| Compound | Space group | Theory | Result |
|---|---|---|---|
| rhombohedral CaPt6Ga12 | R-3m, #166 | r²SCAN | field gradient Vzz (Ca) -2.47 ×10²¹ V/m²; field gradient's asymmetry (Ca) 0.00; quadrupole coupling size (Ca) 2.44 MHz; highest NQR line (Ca) 0.523 MHz |
| triclinic C12H10Cl2HgN2O4 | P-1, #2 | r2SCAN+rVV10 | field gradient Vzz (N) -7.11 ×10²¹ V/m²; field gradient's asymmetry (N) 0.30; quadrupole coupling size (N) 3.52 MHz; highest NQR line (N) 2.90 MHz; field gradient Vzz (Cl) -8.43 ×10²¹ V/m²; field gradient's asymmetry (Cl) 0.36 |
| tetragonal Ca2Pd4Ge3Sb | P-4m2, #115 | r²SCAN | field gradient Vzz (Ca) 0.62 ×10²¹ V/m²; field gradient's asymmetry (Ca) 0.35; quadrupole coupling size (Ca) 0.614 MHz; highest NQR line (Ca) 0.130 MHz; field gradient Vzz (Sb) -17.0 ×10²¹ V/m²; field gradient's asymmetry (Sb) 0.00 |
| hexagonal VWRh6 | P-6m2, #187 | r²SCAN | field gradient Vzz (V) -1.53 ×10²¹ V/m²; field gradient's asymmetry (V) 0.00; quadrupole coupling size (V) 1.93 MHz; highest NQR line (V) 0.413 MHz; field gradient Vzz (W) -6.07 ×10²¹ V/m²; field gradient's asymmetry (W) 0.00 |
| monoclinic KNaMoS4 | P2_1/m, #11 | r2SCAN+rVV10 | field gradient Vzz (K) -0.70 ×10²¹ V/m²; field gradient's asymmetry (K) 0.10; quadrupole coupling size (K) 1.02 MHz; highest NQR line (K) 0.513 MHz; field gradient Vzz (Na) 0.48 ×10²¹ V/m²; field gradient's asymmetry (Na) 0.42 |
| C12H16Cl2N4Ni | P21/c | r2SCAN+rVV10 | field gradient Vzz (Ni) 6.88 ×10²¹ V/m²; field gradient's asymmetry (Ni) 0.13; quadrupole coupling size (Ni) 26.9 MHz; highest NQR line (Ni) 13.5 MHz; field gradient Vzz (Cl) 6.41 ×10²¹ V/m²; field gradient's asymmetry (Cl) 0.07 |
| hexagonal Hf3Zr3MnTe2 | P-62m, #189 | r²SCAN | field gradient Vzz (Te) -6.57 ×10²¹ V/m²; field gradient's asymmetry (Te) 0.00 |
| Ca2Ir2Ga3Al | Cm | r²SCAN | field gradient Vzz (Al) 3.78 ×10²¹ V/m²; field gradient's asymmetry (Al) 0.07; quadrupole coupling size (Al) 13.4 MHz; highest NQR line (Al) 4.01 MHz |
| hexagonal SmMn6Sn6 | P6/mmm, #191 | r²SCAN | field gradient Vzz (Mn) -2.19 ×10²¹ V/m²; field gradient's asymmetry (Mn) 0.02; quadrupole coupling size (Mn) 17.5 MHz; highest NQR line (Mn) 5.25 MHz |
| Zn2Fe3RhO8 | R-3m | r2SCAN+U | field gradient Vzz (Rh) 1.90 ×10²¹ V/m²; field gradient's asymmetry (Rh) 0.00 |
| cubic HfCo4Rh | F-43m, #216 | r²SCAN | field gradient Vzz (Hf) 0.00 ×10²¹ V/m²; field gradient Vzz (Co) -3.99 ×10²¹ V/m²; field gradient's asymmetry (Co) 0.00; quadrupole coupling size (Co) 40.5 MHz; highest NQR line (Co) 8.68 MHz; field gradient Vzz (Rh) 0.00 ×10²¹ V/m² |
| monoclinic C14H18Cl3NO2S | P2_1, #4 | r2SCAN+rVV10 | field gradient Vzz (N) 8.66 ×10²¹ V/m²; field gradient's asymmetry (N) 0.13; quadrupole coupling size (N) 4.28 MHz; highest NQR line (N) 3.35 MHz; field gradient Vzz (S) -18.6 ×10²¹ V/m²; field gradient's asymmetry (S) 0.22 |
| hexagonal K5AuP2 | P6_3/mmc, #194 | r2SCAN+rVV10 | field gradient Vzz (P) 2.61 ×10²¹ V/m²; field gradient's asymmetry (P) 0.00 |
| tetragonal NbRh3Ga2 | P4/mmm, #123 | r²SCAN | field gradient Vzz (Nb) -0.13 ×10²¹ V/m²; field gradient's asymmetry (Nb) 0.00; quadrupole coupling size (Nb) 0.984 MHz; highest NQR line (Nb) 0.164 MHz; field gradient Vzz (Ga) -1.52 ×10²¹ V/m²; field gradient's asymmetry (Ga) 0.00 |
| monoclinic K2Cu2PaS4 | C2/m, #12 | r²SCAN | field gradient Vzz (K) -1.06 ×10²¹ V/m²; field gradient's asymmetry (K) 0.13; quadrupole coupling size (K) 1.55 MHz; highest NQR line (K) 0.778 MHz; field gradient Vzz (Cu) 1.56 ×10²¹ V/m²; field gradient's asymmetry (Cu) 0.70 |
| monoclinic LaNd5N6 | C2/m, #12 | r²SCAN | field gradient Vzz (La) -0.48 ×10²¹ V/m²; field gradient's asymmetry (La) 0.56; quadrupole coupling size (La) 2.41 MHz; highest NQR line (La) 0.500 MHz |
| tetragonal Fe2CoInN | P4/mmm, #123 | r²SCAN | field gradient Vzz (Fe) -5.37 ×10²¹ V/m²; field gradient's asymmetry (Fe) 0.78; field gradient Vzz (Co) 1.49 ×10²¹ V/m²; field gradient's asymmetry (Co) 0.00; quadrupole coupling size (Co) 15.1 MHz; highest NQR line (Co) 3.24 MHz |
| trigonal BaRu(AsO4)2 | P-3, #147 | r²SCAN | field gradient Vzz (Ba) 9.44 ×10²¹ V/m²; field gradient's asymmetry (Ba) 0.10; quadrupole coupling size (Ba) 53.9 MHz; highest NQR line (Ba) 27.0 MHz; field gradient Vzz (Ru) 19.2 ×10²¹ V/m²; field gradient's asymmetry (Ru) 0.48 |
| orthorhombic HfV6Ga6 | Immm, #71 | r²SCAN | field gradient Vzz (Hf) -5.12 ×10²¹ V/m²; field gradient's asymmetry (Hf) 0.66; quadrupole coupling size (Hf) 417 MHz; highest NQR line (Hf) 85.2 MHz |
| trigonal KCaAsCl6 | P312, #149 | r2SCAN+rVV10 | field gradient Vzz (Cl) 12.8 ×10²¹ V/m²; field gradient's asymmetry (Cl) 0.32; quadrupole coupling size (Cl) 25.2 MHz; highest NQR line (Cl) 12.8 MHz |
| CrF3 | Fd-3m | r2SCAN+U | field gradient Vzz (Cr) 0.133 ×10²¹ V/m²; field gradient's asymmetry (Cr) 0.11; quadrupole coupling size (Cr) 0.484 MHz; highest NQR line (Cr) 0.242 MHz; field gradient Vzz (F) 12.6 ×10²¹ V/m²; field gradient's asymmetry (F) 0.31 |
| orthorhombic Pb2CuUSe5 | Cmc2_1, #36 | r2SCAN+rVV10 | field gradient Vzz (Cu) 3.39 ×10²¹ V/m²; field gradient's asymmetry (Cu) 0.97; quadrupole coupling size (Cu) 18.0 MHz; highest NQR line (Cu) 10.3 MHz |
| Ta2Ni2Ga | Cmmm | r²SCAN | field gradient Vzz (Ta) -5.10 ×10²¹ V/m²; field gradient's asymmetry (Ta) 0.80; quadrupole coupling size (Ta) 391 MHz; highest NQR line (Ta) 78.1 MHz; field gradient Vzz (Ni) 4.27 ×10²¹ V/m²; field gradient's asymmetry (Ni) 0.70 |
| rhombohedral Co3IrSb12 | R-3, #148 | r²SCAN | field gradient Vzz (Co) -2.00 ×10²¹ V/m²; field gradient's asymmetry (Co) 0.36; quadrupole coupling size (Co) 20.3 MHz; highest NQR line (Co) 4.29 MHz |
| monoclinic C2H10Li2N2O8S2 | C2/c, #15 | r2SCAN+rVV10 | field gradient Vzz (Li) -0.038 ×10²¹ V/m²; field gradient's asymmetry (Li) 0.23; quadrupole coupling size (Li) 0.037 MHz; highest NQR line (Li) 0.019 MHz; field gradient Vzz (C) 3.70 ×10²¹ V/m²; field gradient's asymmetry (C) 0.40 |
| tetragonal ordered Sr0.5Ca0.5Ag | P4/mmm, #123 | r²SCAN | field gradient Vzz (Sr) -1.89 ×10²¹ V/m²; field gradient's asymmetry (Sr) 0.00; quadrupole coupling size (Sr) 13.9 MHz; highest NQR line (Sr) 2.32 MHz; field gradient Vzz (Ca) 1.40 ×10²¹ V/m²; field gradient's asymmetry (Ca) 0.00 |
| tetragonal NiIr2Pt | I-4m2, #119 | r²SCAN | field gradient Vzz (Ni) -2.41 ×10²¹ V/m²; field gradient's asymmetry (Ni) 0.00; quadrupole coupling size (Ni) 9.44 MHz; highest NQR line (Ni) 4.72 MHz |
| Sr2MgS3 | Pnma | r²SCAN | field gradient Vzz (Mg) 0.45 ×10²¹ V/m²; field gradient's asymmetry (Mg) 0.54; quadrupole coupling size (Mg) 2.17 MHz; highest NQR line (Mg) 0.619 MHz |
| monoclinic Na2Co(NO3)4 | P2_1/c, #14 | r2SCAN+U | field gradient Vzz (Co) -2.63 ×10²¹ V/m²; field gradient's asymmetry (Co) 0.62; quadrupole coupling size (Co) 26.7 MHz; highest NQR line (Co) 5.49 MHz |
| tetragonal FeRh5Ir2 | I4/mmm, #139 | r²SCAN | field gradient Vzz (Fe) -0.48 ×10²¹ V/m²; field gradient's asymmetry (Fe) 0.32 |
| TiFeSb | Pnma | r²SCAN | field gradient Vzz (Ti) -1.01 ×10²¹ V/m²; field gradient's asymmetry (Ti) 0.62; quadrupole coupling size (Ti) 6.02 MHz; highest NQR line (Ti) 1.24 MHz; field gradient Vzz (Fe) 1.33 ×10²¹ V/m²; field gradient's asymmetry (Fe) 0.11 |
| orthorhombic LaZnSi | Pmmm, #47 | r²SCAN | field gradient Vzz (Zn) 4.25 ×10²¹ V/m²; field gradient's asymmetry (Zn) 0.39; quadrupole coupling size (Zn) 12.5 MHz; highest NQR line (Zn) 3.66 MHz; field gradient Vzz (Si) 1.74 ×10²¹ V/m²; field gradient's asymmetry (Si) 0.47 |